| formula | space group | functional | calculated onset above band gap [eV] | onset of direct absorption at 10 per μm [eV] | direct absorption at 589 nm [per μm] | efficiency of an ideal solar cell 0.5 μm thick by direct absorption [%] |
|---|---|---|---|---|---|---|
| BaNpS3 | Pnma | r2SCAN+rVV10 shifted to the HSE06 gap | 0.21 | 2.73 | 0.00 | 15.1 |